Calculated properties

[r²SCANh] Si3P4S12 [I-43d]: net magnetic moment = 0.00 μB per formula unit
[r2SCAN] LiNbV2O8 [Pmmn]: net magnetic moment = 0.00 μB per formula unit
[LDA] CsVCl3 [P63/mmc] (remark: other calculations of this phase find no net moment): total spin moment per formula unit = 2.39 μB
[r2SCAN] Ba5Ga6O14 [Cmc21]: magnetic moment = 0.00 μB/formula unit
[r2SCAN] Ti5Al2Sn [Fmmm] (remark: the magnetic order is undecided): total magnetic moment per formula unit = 0.00 μB
[r2SCAN] MnFeNi2 [I-4m2] (remark: another spin order may be lower): total magnetic moment = 7.94 μB/formula unit
[r²SCAN+rVV10] NaCa2NiCl3 [P4/mmm]: net magnetic moment = 0.00 μB/formula unit
[r2SCAN] LaAl4C3N [Cm]: net moment = 0.00 μB/formula unit
[r²SCANh] L21 Ni2HfAl: magnetic moment = 0.00 μB per formula unit
[r²SCAN+U] double perovskite Ba2NiMoO6 [Fm-3m]: total spin moment = 0.00 μB per formula unit
[r²SCAN+U] Fe3Si2O8 [P21/c]: net moment = 0.00 μB/formula unit
[r2SCAN] TmMnO3 [P63cm] (remark: 4f moments left out; the magnetic order is undecided): total spin moment = 1.33 μB per formula unit
[PBE+U] PrBi2O4I [P4/mmm] (remark: other calculations of this phase find no net moment): total magnetic moment per formula unit = 2.0 μB
[r2SCAN] La2FeIr2 [Cmce]: total magnetic moment per formula unit = 0.00 μB
[r²SCAN+U] Na3UCl7 [P1]: M_tot = 2.00 μB per formula unit
[PBEsol] Sc2AsSe [P63/mmc]: total magnetic moment = 0.00 μB/formula unit
[r2SCAN] Sr3Cu2Ga2 [Pbcm]: magnetic moment per formula unit = 0.18 μB
[r²SCAN+rVV10] RuZn16Sn15Sb16As16 [P1]: total magnetic moment per formula unit = 0.00 μB
[PBE] Na3ScBr6 [P21/c]: total magnetic moment = 0.00 μB/formula unit
[r2SCAN] Cu2MnSiSSe3 [Cm] (remark: another spin order may be lower): magnetic moment per formula unit = 5.00 μB
[r²SCAN+U] SrLa3MgCoO8 [Amm2]: total spin moment = 4.00 μB/formula unit
[r2SCAN] Ca2FeRhSn4 [Amm2]: total magnetic moment = 2.28 μB/formula unit
[PBEsol] PtCo8 [I4/mmm]: magnetic moment = 13.45 μB/formula unit
[rev-vdW-DF2] Li2H [P-3m1]: magnetic moment per formula unit = 0.00 μB
[r2SCAN] LiMnGe [F-43m]: magnetic moment = 4.00 μB per formula unit
[r2SCAN] Y3CoRuAu4Si6 [I-4m2]: total magnetic moment per formula unit = 0.00 μ_B
[r²SCAN+rVV10] CdSnSb2 [I-42d]: total magnetic moment per formula unit = 0.00 μB
[rev-vdW-DF2] arsenic trifluoride [R3m]: total spin moment per formula unit = 0.00 μB
[r2SCAN] Ti5NbCo6 [Immm]: total spin moment = 6.56 μB/formula unit
[r²SCAN+rVV10] CoIr2Se4 [Fd-3m]: magnetic moment = 0.00 μB/formula unit
[r²SCAN+U] Cu2Co3O5 [C2/m]: magnetic moment = 0.00 μB per formula unit
[r2SCAN] Li2ThTeO6 [P21]: magnetic moment per formula unit = 0.00 μB